Computed values

| Crystal | Symmetry | Theory | Result |
|---|---|---|---|
| In₂NbS₂ | P6₃/mmc, hexagonal | vdW-DF-cx | unit cell volume 215.1 Å³; number of atoms in the cell 10 |
| Ga4PAs2Sb | R3m | DFT (LDA) | unit cell volume (hexagonal axes) 550.2 Å³; number of atoms in the cell 24 |
| NbO₅Ta | P2/m, monoclinic | MACE-MPA-0 (machine-learned potential) | unit cell volume 245.1 Å³; number of formula units Z 2; volume per atom 17.51 Å³ |
| W7Fe8RuSi8 | F-43m | DFT (r2SCAN) | unit cell volume 1332 Å³; number of formula units Z 4 |
| HfO₆Pb₂Sn | P4mm, tetragonal | MACE-MPA-0 (machine-learned potential) | unit cell volume (Z = 1) 144.0 Å³ |
| Ni₂SnZr | P6₃/mmc, hexagonal | vdW-DF3-opt1 | unit cell volume (Z = 2) 124.4 Å³; volume per atom 15.54 Å³ |
| Li2TeO4 | C2/c | r2SCAN+rVV10 | unit cell volume 297.4 Å³; number of formula units Z 4 |
| SrPtIn6 | P4/mmm | DFT (r2SCAN) | unit cell volume (8 atoms) 207.0 Å³; volume per atom 25.88 Å³ |
| AlAs₂In₂Sb | P3m1, trigonal | DFT-PBEsol | unit cell volume 170.3 Å³; number of formula units Z 1 |
| B-Ta2O5 | C2/c | DFT (r2SCAN) | unit cell volume (Z = 4) 336.8 Å³ |
| AlCo₂W | P4/mmm, tetragonal | EAM (force field) | unit cell volume 55.24 Å³; number of atoms in the cell 4 |
| Al₅Cu₃Ru | I4̄m2, tetragonal | PET-OMat-S (machine-learned potential) | unit cell volume 283.1 Å³; number of atoms in the cell 18 |
| BaSrTiF6 | P2/c | r2SCAN+U | unit cell volume (36 atoms) 604.8 Å³; volume per atom 16.80 Å³ |
| Mn₂P | I4/mcm, tetragonal | DFT (LDA) | unit cell volume 122.6 Å³; number of atoms in the cell 12 |
| Ag₂CaLa₂SrTe₆ | Pm, monoclinic | DFT (r2SCAN) | unit cell volume 395.3 Å³; number of formula units Z 1 |
| Cl₆CoTl₂V | Pc, monoclinic | r2SCAN+U+rVV10 | unit cell volume 484.2 Å³; number of formula units Z 2 |